First-principles data

## tetragonal HgMgTe4Zn2 (I-42m)
PBE results
volume of the conventional unit cell: 524.6 Å³
number of formula units Z: 2
volume per atom: 32.79 Å³

## orthorhombic PdSbZr (Pnma)
PET-OMat-S (machine-learned potential) results
volume of the conventional unit cell (Z = 4): 239.5 Å³
volume per atom: 19.96 Å³

## tetragonal Fe2NiPt5 (I4/mmm)
EAM (force field) results
volume of the conventional unit cell (Z = 2): 213.7 Å³

## ZrAl2 (Fddd)
PBE results
volume of the conventional unit cell (Z = 8): 456.1 Å³
volume per atom: 19.00 Å³

## hexagonal wolfram (P6/mmm)
GFN1-xTB (tight binding) results
volume of the conventional unit cell (3 atoms): 52.93 Å³
volume per atom: 17.64 Å³

## orthorhombic lead metastannate (Amm2)
LDA results
volume of the conventional unit cell: 133.3 Å³
number of atoms in the cell: 10

## orthorhombic tellurium(VI) oxide (Pnma)
PBE results
volume of the conventional unit cell: 198.8 Å³
number of atoms in the cell: 16

## rhombohedral AlGaO3 (R3c)
MACE-MPA-0 (machine-learned potential) results
volume of the conventional unit cell (hexagonal axes, Z = 6): 279.4 Å³

## trigonal BrCl2Na3 (P-3m1)
HSE06 results
volume of the conventional unit cell: 143.3 Å³
number of atoms in the cell: 6

## Ti2Fe2Sn (P4/mbm)
r²SCAN results
volume of the conventional unit cell (Z = 2): 155.5 Å³

## MgZn2HgSeTe3 (Pm)
r²SCAN results
volume of the conventional unit cell: 237.1 Å³
number of formula units Z: 1

## monoclinic BiIn3Pt (Cm)
SG4 results
volume of the conventional unit cell: 259.6 Å³
number of atoms in the cell: 10
volume per atom: 25.96 Å³

## rhombohedral F8K6Pb (R-3)
r²SCAN results
volume of the conventional unit cell (hexagonal axes, Z = 3): 841.5 Å³

## trigonal Li2MgO2 (P-3m1)
r²SCAN results
volume of the conventional unit cell: 42.10 Å³
number of atoms in the cell: 5

## monoclinic CLi4O4 (Cm)
r²SCAN results
volume of the conventional unit cell (Z = 2): 177.5 Å³

## monoclinic Ge4SiSn (Cm)
HSE06 results
volume of the conventional unit cell: 290.5 Å³
number of atoms in the cell: 12
volume per atom: 24.21 Å³

## trigonal CaO6PbSe (P312)
r²SCAN results
volume of the conventional unit cell: 119.4 Å³
number of atoms in the cell: 9
volume per atom: 13.26 Å³

## orthorhombic AuNiPdTa (F222)
HSE12s results
volume of the conventional unit cell (16 atoms): 235.4 Å³

## hexagonal Co2GePt2V (P-6m2)
MACE-MPA-0 (machine-learned potential) results
volume of the conventional unit cell (Z = 1): 82.86 Å³

## monoclinic As4Cr3Mn (P2/m)
PBEsol results
volume of the conventional unit cell (8 atoms): 121.4 Å³
volume per atom: 15.18 Å³

## rhombohedral Ba6N6OOs2 (R-3)
r2SCAN+D3(BJ) results
volume of the conventional unit cell (hexagonal axes, Z = 3): 966.2 Å³
volume per atom: 21.47 Å³

## tetragonal AgGaV2Zn4 (P4/mmm)
r2SCAN+rVV10 results
volume of the conventional unit cell (Z = 1): 115.4 Å³

## trigonal HgSSeZn (P3m1)
PET-OMat-S (machine-learned potential) results
volume of the conventional unit cell (8 atoms): 202.1 Å³
volume per atom: 25.27 Å³

## tetragonal HfPt2 (I4/mmm)
PBEsol results
volume of the conventional unit cell (Z = 2): 101.1 Å³

## hexagonal CuSiZr (P63/mmc)
r²SCAN results
volume of the conventional unit cell: 94.72 Å³
number of atoms in the cell: 6

## K2MgCl4 (P21)
r²SCAN results
volume of the conventional unit cell (14 atoms): 422.4 Å³
volume per atom: 30.17 Å³

## trigonal O6Ta2V (P-31m)
PBEsol results
volume of the conventional unit cell: 100.5 Å³
number of atoms in the cell: 9

## Zr3Mo3C2N4 (P3m1)
r²SCAN results
volume of the conventional unit cell: 137.4 Å³
number of formula units Z: 1
volume per atom: 11.45 Å³

## Y6CoBi2 (P-62m)
r²SCAN results
volume of the conventional unit cell (Z = 1): 253.0 Å³

## monoclinic CuHg2InTe4 (Cm)
HISS results
volume of the conventional unit cell (Z = 2): 517.5 Å³

## AgO (R-3)
r²SCAN results
volume of the conventional unit cell (hexagonal axes, 48 atoms): 626.9 Å³

## MgCd3Zn2S6 (Cm)
PBEsol results
volume of the conventional unit cell (24 atoms): 536.5 Å³